| formula | space group | method | result |
|---|---|---|---|
| tetragonal Ir4AuSn5 | P4/mmm | MACE-MPA-0 (machine-learned potential) | cell volume 189.0 Å³; number of atoms in the cell 10 |
| KCoGa4 | Pmma | r2SCAN+rVV10 | volume of the unit cell 239.0 Å³; number of atoms in the cell 12 |
| triclinic Fe2CoPt5Ni4 | P1 | MACE-MPA-0 (machine-learned potential) | unit cell volume (12 atoms) 160.6 Å³ |
| tetragonal SiSn | P-4m2 | optB88-vdW | conventional cell volume 226.9 Å³; number of formula units Z 4 |